DFT results

Within PET-OMat-S (machine-learned potential), Ca₂YFe₃O₈ (calcium yttrium iron oxide) in P4/mmm, No. 123 is found to have a second-order elastic constant C44 of 19.95 GPa, a Poisson's ratio ν_H in the Hill approximation of 0.348, an isotropic aggregate V_P of 6.593 km s⁻¹, a transverse elastic wave velocity in the polycrystal of 3.186 km s⁻¹ and an elastic Debye temperature θ_D of 457.8 K.
Fe₂CrCSn in P4/mmm, No. 123 was studied in MACE-MPA-0 (machine-learned potential), where its second-order elastic constant C44 equals 64.32 GPa and its Poisson's ratio ν_H in the Hill approximation equals 0.267.
Within SevenNet-l3i5 (machine-learned potential), LaScCN2O2 in P3m1 is found to have a second-order elastic constant C44 of 13.96 GPa, a Poisson's ratio ν_H in the Hill approximation of 0.428, an isotropic aggregate V_P of 5.715 km s⁻¹, a transverse elastic wave velocity in the polycrystal of 2.024 km s⁻¹ and an elastic Debye temperature θ_D of 281.8 K.
Within MACE-MPA-0 (machine-learned potential), intermetallic TaVNi₁₂Ga₂ in I4/mmm, No. 139 is found to have a second-order elastic constant C44 of 125.3 GPa, a Poisson's ratio ν_H in the Hill approximation of 0.291, an isotropic aggregate V_P of 5.810 km s⁻¹, a transverse elastic wave velocity in the polycrystal of 3.155 km s⁻¹ and an elastic Debye temperature θ_D of 462.8 K.
Within MACE-MPA-0 (machine-learned potential), Rh2Ni in P-3m1 is found to have a second-order elastic constant C44 of 112.1 GPa, a Poisson's ratio ν_H in the Hill approximation of 0.290, an isotropic aggregate V_P of 6.125 km s⁻¹, a transverse elastic wave velocity in the polycrystal of 3.333 km s⁻¹ and an elastic Debye temperature θ_D of 467.6 K.
Within PET-OMat-S (machine-learned potential), Cr₄Cd₂CAs in P-3m1, No. 164 (remark: not the ground state; doubtful: it relaxed to a cell whose proportions differ from the given one's by over 8%) is found to have a second-order elastic constant C44 of 48.95 GPa, a Poisson's ratio ν_H in the Hill approximation of 0.215, an isotropic aggregate V_P of 4.198 km s⁻¹, a transverse elastic wave velocity in the polycrystal of 2.528 km s⁻¹ and an elastic Debye temperature θ_D of 337.4 K.
Within PET-OMat-S (machine-learned potential), intermetallic Zr₃RuZn₂ in P4/mmm, No. 123 is found to have a second-order elastic constant C44 of 50.49 GPa, a Poisson's ratio ν_H in the Hill approximation of 0.346, an isotropic aggregate V_P of 4.806 km s⁻¹, a transverse elastic wave velocity in the polycrystal of 2.332 km s⁻¹ and an elastic Debye temperature θ_D of 296.2 K.
Ti2NbIn in Fm-3m was studied in DFT-PBEsol, where its second-order elastic constant C44 equals 64.49 GPa, its ħω_p (directional average) equals 4.263 eV, its ⟨ρλ⟩ (orientational average) equals 10.21 10⁻¹⁶ Ω m², its Poisson's ratio ν_H in the Hill approximation equals 0.336, its isotropic aggregate V_P equals 5.302 km s⁻¹ and its transverse elastic wave velocity in the polycrystal equals 2.637 km s⁻¹.
Within PET-OMAD-S (machine-learned potential), ZrGaTl2 in I4/mmm is found to have a second-order elastic constant C44 of 43.35 GPa, a Poisson's ratio ν_H in the Hill approximation of 0.275, an isotropic aggregate V_P of 3.619 km s⁻¹, a transverse elastic wave velocity in the polycrystal of 2.015 km s⁻¹ and an elastic Debye temperature θ_D of 240.8 K.
Within DFT-PBEsol, CuAgSb₂N₄ in I-4, No. 82 is found to have a second-order elastic constant C44 of 43.22 GPa, a Poisson's ratio ν_H in the Hill approximation of 0.390, an isotropic aggregate V_P of 5.029 km s⁻¹, a transverse elastic wave velocity in the polycrystal of 2.133 km s⁻¹ and an elastic Debye temperature θ_D of 296.8 K.
MnAl₂Ge (manganese aluminum germanide) in P6₃/mmc, No. 194 was studied in MACE-MPA-0 (machine-learned potential), where its second-order elastic constant C44 equals 52.41 GPa and its Poisson's ratio ν_H in the Hill approximation equals 0.393.
Zr2PdNiCu2In2 in P-4m2 was studied in MACE-MPA-0 (machine-learned potential), where its second-order elastic constant C44 equals 72.11 GPa, its Poisson's ratio ν_H in the Hill approximation equals 0.324, its isotropic aggregate V_P equals 4.702 km s⁻¹, its transverse elastic wave velocity in the polycrystal equals 2.401 km s⁻¹ and its elastic Debye temperature θ_D equals 311.9 K.
Within LAK, Li in Im-3m, No. 229 (remark: from a calculation that gave no moduli) is found to have a second-order elastic constant C44 of 11.2 GPa and a second-order elastic constant C66 of 11.2 GPa. Experiment gives it a C44 of 8.78 GPa (bcc, single crystal, 298 K).
LiAgSc₂Se₄ (lithium silver scandium selenide) in I-4, No. 82 was studied in PET-OMAD-S (machine-learned potential), where its second-order elastic constant C44 equals 11.07 GPa, its highest Gamma-point phonon wavenumber of the calculated cell equals 310.8 cm-1, its Poisson's ratio ν_H in the Hill approximation equals 0.401, its isotropic aggregate V_P equals 3.513 km s⁻¹, its transverse elastic wave velocity in the polycrystal equals 1.427 km s⁻¹ and its elastic Debye temperature θ_D equals 162.1 K.
Rh₂NiInB (rhodium nickel indium boride) in P4/mmm, No. 123 was studied in hybrid DFT (HSE06), where its second-order elastic constant C44 equals 72.16 GPa, its Poisson's ratio ν_H in the Hill approximation equals 0.300, its isotropic aggregate V_P equals 5.805 km s⁻¹, its transverse elastic wave velocity in the polycrystal equals 3.101 km s⁻¹ and its elastic Debye temperature θ_D equals 438.6 K.
Ta4CuGa in I422 was studied in MACE-MPA-0 (machine-learned potential), where its second-order elastic constant C44 equals 68.45 GPa, its Poisson's ratio ν_H in the Hill approximation equals 0.359, its isotropic aggregate V_P equals 4.253 km s⁻¹, its transverse elastic wave velocity in the polycrystal equals 1.993 km s⁻¹ and its elastic Debye temperature θ_D equals 262.3 K.
intermetallic Mg₂RuGa in P6₃/mmc, No. 194 was studied in PET-OMAD-S (machine-learned potential), where its second-order elastic constant C44 equals 42.34 GPa, its Poisson's ratio ν_H in the Hill approximation equals 0.312, its isotropic aggregate V_P equals 5.155 km s⁻¹, its transverse elastic wave velocity in the polycrystal equals 2.692 km s⁻¹ and its elastic Debye temperature θ_D equals 346.9 K.
Within DFT (LDA), NiCuTe (nickel copper telluride) in F-43m, No. 216 is found to have a second-order elastic constant C44 of 26.74 GPa, a Poisson's ratio ν_H in the Hill approximation of 0.416, an isotropic aggregate V_P of 4.254 km s⁻¹, a transverse elastic wave velocity in the polycrystal of 1.616 km s⁻¹ and an elastic Debye temperature θ_D of 216.8 K.
Within rev-vdW-DF2, Pd₃Si (palladium silicide) in Pm-3m, No. 221 is found to have a second-order elastic constant C44 of 84.50 GPa, a Poisson's ratio ν_H in the Hill approximation of 0.344, an isotropic aggregate V_P of 5.243 km s⁻¹, a transverse elastic wave velocity in the polycrystal of 2.558 km s⁻¹ and an elastic Debye temperature θ_D of 352.6 K.
Within DFT-PBEsol, ordered Cd₀.₂₅Hg₀.₂₅Zn₀.₅Se in P3m1, No. 156 is found to have a second-order elastic constant C44 of 15.74 GPa, a Poisson's ratio ν_H in the Hill approximation of 0.349, an isotropic aggregate V_P of 3.612 km s⁻¹, a transverse elastic wave velocity in the polycrystal of 1.740 km s⁻¹ and an elastic Debye temperature θ_D of 198.3 K.
Within EAM (force field), intermetallic Pt₂Ag₃ in R-3m, No. 166 is found to have a second-order elastic constant C44 of 36.53 GPa, a Poisson's ratio ν_H in the Hill approximation of 0.359, an isotropic aggregate V_P of 3.844 km s⁻¹, a transverse elastic wave velocity in the polycrystal of 1.800 km s⁻¹ and an elastic Debye temperature θ_D of 241.4 K.
Within PET-MAD-S 1.6 (machine-learned potential), intermetallic Ta₂W₃Ru₂ in R-3m, No. 166 is found to have a second-order elastic constant C44 of 101.1 GPa, a Poisson's ratio ν_H in the Hill approximation of 0.295, an isotropic aggregate V_P of 4.701 km s⁻¹, a transverse elastic wave velocity in the polycrystal of 2.537 km s⁻¹ and an elastic Debye temperature θ_D of 335.8 K.
CoV₃Ge₂ (cobalt vanadium germanide) in P3m1, No. 156 was studied in PET-OMat-S (machine-learned potential), where its second-order elastic constant C44 equals 35.15 GPa, its Poisson's ratio ν_H in the Hill approximation equals 0.384, its isotropic aggregate V_P equals 5.442 km s⁻¹, its transverse elastic wave velocity in the polycrystal equals 2.365 km s⁻¹ and its elastic Debye temperature θ_D equals 336.3 K.
Within hybrid DFT (HSE06), MgPtCuTl in F-43m is found to have a second-order elastic constant C44 of 54.25 GPa and a Poisson's ratio ν_H in the Hill approximation of 0.410.